First-principles data

crystal & space group & method & remark & result & measured \\
\hline
AlCTa$_{2}$ MAX phase & P6$_{3}$/mmc, No. 194 & HSE03 & - & calculated band gap 0.00 eV & band gap = 0 eV (211 MAX phase, a metal, no gap) \\
B$_{2}$CuO$_{5}$Ra & C2, No. 5 & HSE06 & doubtful & calculated widest gap near the Fermi level 3.877 eV & - \\